When the (001) facet of Rh-Co compound RhCo (I4₁/amd) (12.9 Å film) is calculated with PBEsol+DMFT, the electronic heat capacity coefficient γ is 22.24 mJ/(mol K²).
Experimentally, Ta0.5Nb0.5 (alloy, Im-3m) has a Sommerfeld coefficient of 6.53 mJ/(mol K²). When ordered Ta₀.₅Nb₀.₅ (Fd3̄m) is calculated with PBEsol+DMFT, the electronic heat capacity coefficient γ is 3.442 mJ/(mol K²).
When the (100) facet of hafnium palladium silicide HfPd₂Si₂ (I4/mmm) (3.9 Å film) is calculated with PBEsol+DMFT, the electronic heat capacity coefficient γ is 3.635 mJ/(mol K²).
When LaNiCuSi (P63mc) is calculated with PBEsol+DMFT, the electronic heat capacity coefficient γ is 6.720 mJ/(mol K²).
When the titanium tantalum nitride TiTaN (P4/nmm) is calculated with PBEsol+DMFT, the electronic heat capacity coefficient γ is 2.751 mJ/(mol K²).
We ran PBEsol+DMFT on Ni4InSb (F-43m) and found that its electronic heat capacity coefficient γ is 9.750 mJ/(mol K²).
We ran PBEsol+DMFT on the Nb-Mo compound NbMo₆ (R3̄m) and found that its electronic heat capacity coefficient γ is 9.072 mJ/(mol K²).
We ran PBEsol+DMFT on the Ti-Ir-In compound TiIr₂In (P4/mmm) and found that its electronic heat capacity coefficient γ is 4.908 mJ/(mol K²).
We ran PBEsol+DMFT on the Ta-Co-Al compound TaCo₂Al (P4/mmm) and found that its electronic heat capacity coefficient γ is 8.024 mJ/(mol K²).
We ran PBEsol+DMFT on the Sc-Ti-Al compound ScTiAl₄ (F4̄3m) and found that its electronic heat capacity coefficient γ is 6.936 mJ/(mol K²).
We ran PBEsol+DMFT on Nb₃TiCN₂ (Imm2) and found that its electronic heat capacity coefficient γ is 9.296 mJ/(mol K²).
We ran PBEsol+DMFT on the Mg-Zr-Mn compound MgZrMn₄ (F4̄3m) and found that its electronic heat capacity coefficient γ is 33.888 mJ/(mol K²).
We ran PBEsol+DMFT on Ti₂ReSSe₅ (Cm) (on the lattice of Mo2ReSSe5) and found that its electronic heat capacity coefficient γ is 19.125 mJ/(mol K²).
When ZrHf4Co (P4/mmm) is calculated with PBEsol+DMFT, the electronic heat capacity coefficient γ is 16.764 mJ/(mol K²).
We ran PBEsol+DMFT on the Ti-Ru-Ni-Al compound Ti₂Ru₃Ni₂Al₃ (P4mm) and found that its electronic heat capacity coefficient γ is 8.21 mJ/(mol K²).
We ran PBEsol+DMFT on the manganese nickel selenide MnNi₃Se₄ (P4̄3m) and found that its electronic heat capacity coefficient γ is 11.520 mJ/(mol K²).
When the Ta-Pt-Pd compound Ta₂PtPd (Amm2) is calculated with PBEsol+DMFT, the electronic heat capacity coefficient γ is 11.200 mJ/(mol K²).
We ran PBEsol+DMFT on ordered Zr₀.₅Ti₀.₅PdSi (P4̄m2) (P-4m2 order with 67% unlike pairs) and found that its electronic heat capacity coefficient γ is 4.677 mJ/(mol K²).
We ran PBEsol+DMFT on the Sc-Ti-Co-Zn compound ScTiCoZn (P4mm) (on the lattice of ScZrCoZn) and found that its electronic heat capacity coefficient γ is 12.812 mJ/(mol K²).
When the cobalt aluminum silicide Co₂AlSi (P4/mmm) is calculated with PBEsol+DMFT, the electronic heat capacity coefficient γ is 21.776 mJ/(mol K²).
We ran PBEsol+DMFT on the Co-Pt-Ni compound Co₂Pt₃Ni₂ (I4mm) and found that its electronic heat capacity coefficient γ is 127.68 mJ/(mol K²).
When FeGa2Si (P63/mmc) (-2.4% biaxial strain in the (0001) plane) is calculated with PBEsol+DMFT, the electronic heat capacity coefficient γ is 4.320 mJ/(mol K²).
When the W-Ta-Co compound WTa₂Co (R3̄m) is calculated with PBEsol+DMFT, the electronic heat capacity coefficient γ is 10.292 mJ/(mol K²).
When TiAuIn2 (P4/mmm) is calculated with PBEsol+DMFT, the electronic heat capacity coefficient γ is 6.408 mJ/(mol K²).